{"formula": "triclinic GeNiO5Pt", "sg": "P1", "xc": "r2SCAN+U", "conventional cell volume [Å³]": 354.9, "number of atoms in the cell": 32}
{"formula": "monoclinic CaCdMgSb2", "sg": "Cm", "xc": "LDA", "conventional cell volume (Z = 2) [Å³]": 265.8}
{"formula": "β-diboron trioxide", "sg": "Cmc2_1", "xc": "r2SCAN", "conventional cell volume [Å³]": 149.0, "number of formula units Z": 4, "volume per atom [Å³]": 7.450}
{"formula": "hexagonal Hg2MgSe3", "sg": "P6_3mc", "xc": "PET-MAD-S 1.6 (machine-learned potential)", "conventional cell volume (Z = 2) [Å³]": 343.9}
{"formula": "rhombohedral Ag2BaPd", "sg": "R-3m", "xc": "PBEsol", "conventional cell volume (hexagonal axes) [Å³]": 301.9, "number of atoms in the cell": 12}
{"formula": "tetragonal SiSe2 (silicon(IV) selenide)", "sg": "I-42d", "xc": "OFR2", "conventional cell volume [Å³]": 307.2, "number of formula units Z": 4}
{"formula": "CdI2-type magnesium diiodide", "sg": "P-3m1", "xc": "revPBE", "remark": "it relaxed far from the starting structure", "conventional cell volume (Z = 1) [Å³]": 149.7, "volume per atom [Å³]": 49.90}
{"formula": "NaCa2LaTi4O12", "sg": "P-42m", "xc": "MACE-MPA-0 (machine-learned potential)", "conventional cell volume (Z = 1) [Å³]": 233.3}
{"formula": "monoclinic BGa5N3P3", "sg": "Cm", "xc": "PBE", "conventional cell volume [Å³]": 358.3, "number of formula units Z": 2, "volume per atom [Å³]": 14.93}
{"formula": "cubic FeO2 (iron dioxide)", "sg": "Pa-3", "xc": "r2SCAN+U", "conventional cell volume [Å³]": 116.2, "number of formula units Z": 4}
{"formula": "tetragonal Mo5Nb4W", "sg": "P4/mmm", "xc": "r2SCAN", "conventional cell volume [Å³]": 165.0, "number of formula units Z": 1}
{"formula": "tetragonal AgGeHgKS4", "sg": "I-4", "xc": "r2SCAN", "conventional cell volume (Z = 2) [Å³]": 385.3, "volume per atom [Å³]": 24.08}
{"formula": "LuCuOTe", "sg": "P4/nmm", "xc": "HISS", "conventional cell volume [Å³]": 145.1, "number of formula units Z": 2}
{"formula": "tetragonal Bi2MgSi", "sg": "P4/mmm", "xc": "optB88-vdW", "conventional cell volume (Z = 1) [Å³]": 106.3, "volume per atom [Å³]": 26.57}
{"formula": "rhombohedral Sr3Zn2", "sg": "R-3c", "xc": "r2SCAN", "conventional cell volume (hexagonal axes) [Å³]": 1132, "number of formula units Z": 6, "volume per atom [Å³]": 37.75}
{"formula": "orthorhombic AgCu5Pt4", "sg": "Pmmm", "xc": "EAM (force field)", "conventional cell volume (Z = 1) [Å³]": 131.3}